{"compound": "palladium lead fluoride (PdPbF6)", "space_group": "R-3m, No. 166", "method": "vdW-DF3-opt2", "unit-cell volume (hexagonal axes) [Å³]": 324.2, "number of atoms in the cell": 24}
{"compound": "lanthanum cobalt iron oxide (La2CoFeO6)", "space_group": "P4/mmm, No. 123", "method": "SevenNet-l3i5 (machine-learned potential)", "cell volume [Å³]": 119.0, "number of atoms in the cell": 10}
{"compound": "intermetallic VFeCoAg", "space_group": "Pmmm, No. 47", "method": "PBEsol", "remark": "doubtful", "volume of the unit cell [Å³]": 49.53, "number of formula units Z": 1, "volume per atom [Å³]": 12.38}
{"compound": "AgAl6Sn", "space_group": "P4/mmm", "method": "r2SCAN", "unit-cell volume [Å³]": 139.8, "number of formula units Z": 1, "volume per atom [Å³]": 17.47}
{"compound": "TiZrGe4O12", "space_group": "C2, No. 5", "method": "PBE", "volume of the unit cell [Å³]": 508.7, "number of atoms in the cell": 36}
{"compound": "uranium oxide (UO)", "space_group": "Fm-3m, No. 225", "method": "revPBE", "unit-cell volume [Å³]": 117.1, "number of formula units Z": 4, "volume per atom [Å³]": 14.64}
{"compound": "TlCdN3O6", "space_group": "Cm, No. 8", "method": "r2SCAN", "volume of the unit cell [Å³]": 331.3, "number of atoms in the cell": 22, "volume per atom [Å³]": 15.06}
{"compound": "lithium zinc indium sulfide (LiZn2InS4)", "space_group": "I-4, No. 82", "method": "r²SCAN+rVV10", "unit cell volume [Å³]": 331.4, "number of atoms in the cell": 16}